monoclinic Cu2SiS3 (Cc), interstitial H, under the most favorable growth conditions for the defect | r2SCAN with HSE06 band edges | formation energy with Fermi level in mid gap 1.58 eV
2H-SiC (P63mc), B on C's site, in the growth that favours it most | r2SCAN with HSE06 band edges | formation energy with Fermi level in mid gap 1.32 eV
Mg4Se3S (Pmn21), interstitial H, under the most favorable growth conditions for the defect | r2SCAN+rVV10 with HSE06 band edges | formation energy with Fermi level in mid gap 2.05 eV
MoS2 (P63/mmc), interstitial H, in the growth that favours it most | r2SCAN+rVV10 with HSE06 band edges (remark: The perfect crystal gains by a distortion that a defect or a carrier set off in another calculation, so it is probably unstable at 0 K, and these numbers are for the undistorted form) | formation energy with Fermi level in mid gap 1.82 eV
AgBSe2 (I-42d), interstitial H, under the most favorable growth conditions for the defect | r2SCAN with HSE06 band edges | formation energy with Fermi level in mid gap 1.00 eV
Be2TeSe (I-42d), Te on Se's site, in the growth that favours it most | r2SCAN with HSE06 band edges | formation energy with Fermi level in mid gap 0.09 eV
Sr3B6O11F2 (P21), antisite F on the O sublattice, lattice site 2a (0.31 0.02 0.69), growth environment most favourable for its incorporation | r2SCAN with HSE06 band edges | formation energy with Fermi level in mid gap 1.11 eV
KF·2H2O (Pmc21), H vacancy, site 2b at 0.5 0.27 0.71, in the growth that favours it most | r2SCAN+rVV10 with HSE06 band edges | formation energy with Fermi level in mid gap 1.87 eV
C6H4Ag2N2O5 (P21/c), C-site vacancy, defect on 4e at 0.37, 0.16, 0.28, at the chemical potentials of the phases the host would decompose to | r2SCAN+rVV10 with HSE06 band edges (remark: Its formation energy is below zero at every Fermi level, so either the crystal takes up this defect in bulk, or a competing phase that would limit it isn't listed) | formation energy with Fermi level in mid gap -0.17 eV
Zn2GaPN4 (I-4), Eu on the Zn site, 2c site (0, 0.5, 0.25), in equilibrium with the host's decomposition products | r2SCAN with HSE06 band edges | formation energy with Fermi level in mid gap 2.87 eV
BaAgTeF (P4/nmm), Ba vacancy, in the growth that favours it most | r2SCAN+rVV10 with HSE06 band edges (remark: further charges may be stable) | formation energy with Fermi level in mid gap -0.30 eV
tetragonal yttrium(III) phosphate, La on the Y site, under the most favorable growth conditions for the defect | r2SCAN with HSE06 band edges | formation energy with Fermi level in mid gap 0.61 eV
Be2SnGeP4 (I-4), Ge-site vacancy, under the most favorable growth conditions for the defect | r2SCAN with HSE06 band edges (remark: further charges may be stable) | formation energy with Fermi level in mid gap 1.84 eV
Y3Au3Bi4 (I-43d), antisite Y on the Au sublattice, under the most favorable growth conditions for the defect | r2SCAN+rVV10 with HSE06 band edges | formation energy with Fermi level in mid gap 4.25 eV
scheelite-type SrZnF4, S on the F site, under the most favorable growth conditions for the defect | r2SCAN with HSE06 band edges (remark: further charges may be stable) | formation energy with Fermi level in mid gap 2.45 eV
hexagonal Y2O2S (P-3m1), Y vacancy, in the growth that favours it most | r2SCAN with HSE06 band edges (remark: further charges may be stable) | formation energy with Fermi level in mid gap 2.42 eV